crystal; symmetry; case; theory; remark; result
cubic CdRbF3; Pm-3m, #221; free carriers (electrons); r2SCAN+SOC; -; "thermopower S with 1e+18 carriers/cm³ at 300 K -390 uV/K; thermopower S with 1e+19 carriers/cm³ at 300 K -201 uV/K; thermopower S with 1e+20 carriers/cm³ at 300 K -62 uV/K"
Cs4PbCl6; R-3c; holes; HSE06+SOC; The holes are so heavy that they may hop rather than move in bands, which the calculation assumes; "thermopower S with 1e+18 carriers/cm³ at 300 K 743 uV/K; thermopower S with 1e+19 carriers/cm³ at 300 K 544 uV/K; thermopower S with 1e+20 carriers/cm³ at 300 K 345 uV/K; thermopower S with 1e+21 carriers/cm³ at 300 K 141 uV/K"
orthorhombic Bi2Sr2O5; Pnma, #62; p-type conduction; r2SCAN+SOC; -; "thermopower S with 1e+18 carriers/cm³ at 300 K 643 uV/K; thermopower S with 1e+19 carriers/cm³ at 300 K 445 uV/K; thermopower S with 1e+20 carriers/cm³ at 300 K 248 uV/K; thermopower S with 1e+21 carriers/cm³ at 300 K 85 uV/K"
wurtzite CdO; P6_3mc, #186; p-type conduction; HSE06+SOC; -; "thermopower S with 1e+18 carriers/cm³ at 300 K 605 uV/K; thermopower S with 1e+19 carriers/cm³ at 300 K 408 uV/K; thermopower S with 1e+20 carriers/cm³ at 300 K 223 uV/K; thermopower S with 1e+21 carriers/cm³ at 300 K 78 uV/K"
Nd2O2(O2); C2/m; electrons; hybrid DFT (HSE06); -; "thermopower S with 1e+18 carriers/cm³ at 300 K -537 uV/K; thermopower S with 1e+19 carriers/cm³ at 300 K -340 uV/K; thermopower S with 1e+20 carriers/cm³ at 300 K -157 uV/K; thermopower S with 1e+21 carriers/cm³ at 300 K -53 uV/K"
rhombohedral Cd4MgS5; R3m, #160; free carriers (electrons); r2SCAN+SOC; -; "thermopower S with 1e+18 carriers/cm³ at 300 K -281 uV/K; thermopower S with 1e+19 carriers/cm³ at 300 K -112 uV/K; thermopower S with 1e+20 carriers/cm³ at 300 K -28 uV/K"
trigonal Zn2SrSb2; P-3m1, #164; free carriers (electrons); r2SCAN+SOC; The undoped crystal's own electrons and holes change the coefficient by 10 μV/K or more up to 10¹⁹ per cm³ at 300 K, up to 10¹⁹ at 600 K and up to 10²⁰ at 900 K, and the second set's often at heavier doping and lower temperature too. Those values hang on the overlap, and on giving electrons and holes the same relaxation time. r2SCAN can close a real gap. HSE06 gives these bands a gap of 0.13 eV; "thermopower S with 1e+18 carriers/cm³ at 300 K -37 uV/K; thermopower S with 1e+19 carriers/cm³ at 300 K -45 uV/K; thermopower S with 1e+20 carriers/cm³ at 300 K -29 uV/K"
orthorhombic CuYSrTe3; Cmcm, #63; p-type conduction; r2SCAN+SOC; The undoped crystal's own electrons and holes change the coefficient by 10 μV/K or more up to 10¹⁹ per cm³ at 900 K, and the second set's often at heavier doping and lower temperature too. Those values hang on the gap, and on giving electrons and holes the same relaxation time. r2SCAN usually makes a gap too narrow. HSE06 gives these bands a gap of 0.97 eV; "thermopower S with 1e+18 carriers/cm³ at 300 K 391 uV/K; thermopower S with 1e+19 carriers/cm³ at 300 K 207 uV/K; thermopower S with 1e+20 carriers/cm³ at 300 K 92 uV/K; thermopower S with 1e+21 carriers/cm³ at 300 K 24 uV/K"